Computed values

Task: estimate the r2SCAN+rVV10 result for Na5CeS4 (Immm).
Answer: convex hull distance ΔE_hull 51 meV per atom, cohesive energy 3.77 eV atom⁻¹ and density 2.58 g/cc

Task: estimate the r²SCAN result for PtSi64 (P-43m).
Answer: convex hull distance ΔE_hull 43 meV per atom, cohesive energy 4.66 eV atom⁻¹, density 2.55 g/cc, formation energy with SOC 0.023 eV atom⁻¹ and binding energy per atom relative to free atoms (SOC included) 4.63 eV atom⁻¹

Task: estimate the r²SCAN result for Na3Ho2BiO6 (C2/m) (remark: 4f levels left out).
Answer: convex hull distance ΔE_hull 29 meV per atom, density 6.95 g/cc and formation energy with SOC -2.496 eV atom⁻¹

Task: estimate the r2SCAN+rVV10 result for K2ZnI4 (P2_1).
Answer: convex hull distance ΔE_hull 0.0 meV per atom, cohesive energy 2.60 eV atom⁻¹, density 3.88 g/cc and formation energy with SOC -1.254 eV atom⁻¹

Task: estimate the r²SCAN result for PbCu2F6 (C2/m).
Answer: convex hull distance ΔE_hull 31 meV per atom, cohesive energy 3.82 eV atom⁻¹, density 5.68 g/cc and formation energy with SOC -2.009 eV atom⁻¹

Task: estimate the r2SCAN+rVV10 result for ZrNb6Cl18 (R-3).
Answer: convex hull distance ΔE_hull 0.0 meV per atom, cohesive energy 4.54 eV atom⁻¹ and density 3.48 g/cc

Task: estimate the r2SCAN+U+rVV10 result for RbAgCoCl6 (C2).
Answer: convex hull distance ΔE_hull 96 meV per atom and density 3.03 g/cc

Task: estimate the r2SCAN+rVV10 result for Cs2Rb3Br3F2 (I4/mmm).
Answer: convex hull distance ΔE_hull 83 meV per atom, cohesive energy 3.33 eV atom⁻¹ and density 3.56 g/cc

Q: What does r2SCAN+rVV10 give for CdTe (I4/m)?
A: The convex hull distance ΔE_hull is 138 meV per atom, the cohesive energy is 2.30 eV atom⁻¹, the density is 4.88 g/cc and the formation energy with SOC is -0.371 eV atom⁻¹.
Experiment gives CdTe (F-43m) a density of 5.854 g/cm³ (given as specific gravity) and a formation enthalpy of -103 kJ/mol (298 K). Experiment gives CdTe (β, F-43m) a cohesive energy of 2.08 eV per atom (298 K).

Task: estimate the r2SCAN+rVV10 result for PuHBr4 (P-1).
Answer: convex hull distance ΔE_hull 57 meV per atom, cohesive energy 3.32 eV atom⁻¹, density 5.13 g/cc and formation energy with SOC -1.303 eV atom⁻¹

Q: What does r²SCAN give for KAlF4 (P4/mmm)?
A: The convex hull distance ΔE_hull is 15 meV per atom, the cohesive energy is 4.96 eV atom⁻¹ and the density is 2.92 g/cc.

Task: estimate the r²SCAN result for YbIrF7 (P2_1).
Answer: convex hull distance ΔE_hull 0.0 meV per atom, cohesive energy 4.45 eV atom⁻¹, density 6.61 g/cc and formation energy with SOC -2.785 eV atom⁻¹

Task: estimate the r²SCAN result for Ac3CmZr4O14 (R-3m).
Answer: convex hull distance ΔE_hull 2 meV per atom, cohesive energy 7.24 eV atom⁻¹, density 7.72 g/cc, net magnetisation 7 μB per formula unit and formation energy with SOC -3.737 eV atom⁻¹

Task: estimate the r²SCAN result for Na3Y3PtO8 (R-3m).
Answer: convex hull distance ΔE_hull 71 meV per atom, cohesive energy 5.50 eV atom⁻¹, density 5.22 g/cc and formation energy with SOC -2.575 eV atom⁻¹

Q: What does r²SCAN give for CsNO3 (Pmmn)?
A: The convex hull distance ΔE_hull is 0.0 meV per atom, the cohesive energy is 3.87 eV atom⁻¹ and the density is 3.69 g/cc.
Experimentally, CsNO3 (P31) has a density of 3.66 g/cm³ (298 K).

Task: estimate the r²SCAN result for Ag6ZnF8 (R-3).
Answer: convex hull distance ΔE_hull 16 meV per atom, cohesive energy 3.15 eV atom⁻¹ and density 6.99 g/cc

Q: What does r2SCAN+rVV10 give for In2AlAsSe3 (Cm)?
A: The convex hull distance ΔE_hull is 34 meV per atom, the cohesive energy is 3.56 eV atom⁻¹ and the density is 4.96 g/cc.

Q: What does r2SCAN+rVV10 give for LiInSnCl6 (P-31c)?
A: The convex hull distance ΔE_hull is 23 meV per atom, the cohesive energy is 3.24 eV atom⁻¹, the density is 3.37 g/cc and the formation energy with SOC is -1.500 eV atom⁻¹.

Task: estimate the r²SCAN result for Sr4CaFe2O6S2 (P-4m2).
Answer: convex hull distance ΔE_hull 61 meV per atom, cohesive energy 5.23 eV atom⁻¹ and density 4.33 g/cc

Q: What does r2SCAN+U give for CoTeO4 (P21/c)?
A: The convex hull distance ΔE_hull is 0.0 meV per atom, the density is 6.18 g/cc and the formation energy with SOC is -1.247 eV atom⁻¹.

Task: estimate the r2SCAN+rVV10 result for CsTlNbCl6 (C2/c).
Answer: convex hull distance ΔE_hull 93 meV per atom, cohesive energy 3.65 eV atom⁻¹, density 3.63 g/cc and formation energy with SOC -1.659 eV atom⁻¹

Task: estimate the r2SCAN+rVV10 result for C8H13NO3S (P2_1).
Answer: convex hull distance ΔE_hull 196 meV per atom, cohesive energy 4.46 eV atom⁻¹ and density 1.58 g/cc

Task: estimate the r2SCAN+U+rVV10 result for Tl2SrVCl6 (R-3).
Answer: convex hull distance ΔE_hull 46 meV per atom, density 4.52 g/cc and formation energy with SOC -1.738 eV atom⁻¹

Task: estimate the r²SCAN result for YOF (P2_1/c).
Answer: convex hull distance ΔE_hull 6 meV per atom, cohesive energy 6.82 eV atom⁻¹ and density 4.84 g/cc
Measurements on YOF (rhombohedral, R-3m) find a density of 5.23 g/cm³ (powder, X-ray density, X-ray diffraction).

Task: estimate the r2SCAN+U result for Ce3CmZr4O14 (R-3m).
Answer: convex hull distance ΔE_hull 0.0 meV per atom, density 6.74 g/cc and net magnetisation 10 μB per formula unit

Task: estimate the r2SCAN+U result for CaNi2Fe(PO4)3 (Imma).
Answer: convex hull distance ΔE_hull 0.0 meV per atom and density 3.79 g/cc

Q: What does r2SCAN+rVV10 give for C22H24N2O8 (P-1)?
A: The convex hull distance ΔE_hull is 156 meV per atom, the cohesive energy is 4.98 eV atom⁻¹ and the density is 1.48 g/cc.

Task: estimate the r²SCAN result for AgTiMoO6 (P1).
Answer: convex hull distance ΔE_hull 82 meV per atom, cohesive energy 5.36 eV atom⁻¹ and density 5.32 g/cc

Q: What does r2SCAN+rVV10 give for Cs4GaI5 (I4)?
A: The convex hull distance ΔE_hull is 97 meV per atom, the cohesive energy is 2.78 eV atom⁻¹, the density is 3.92 g/cc and the formation energy with SOC is -1.428 eV atom⁻¹.

Task: estimate the r2SCAN+rVV10 result for Sr3BiAs (Pmmn).
Answer: convex hull distance ΔE_hull 0.0 meV per atom, cohesive energy 3.53 eV atom⁻¹, density 5.06 g/cc and formation energy with SOC -1.229 eV atom⁻¹

Task: estimate the r2SCAN+rVV10 result for In5Se5Br (Pmn21).
Answer: convex hull distance ΔE_hull 12 meV per atom, cohesive energy 3.26 eV atom⁻¹ and density 5.92 g/cc

Task: estimate the r2SCAN+rVV10 result for TlAg2ICl6 (P1).
Answer: convex hull distance ΔE_hull 32 meV per atom, cohesive energy 2.47 eV atom⁻¹, density 4.76 g/cc and formation energy with SOC -0.661 eV atom⁻¹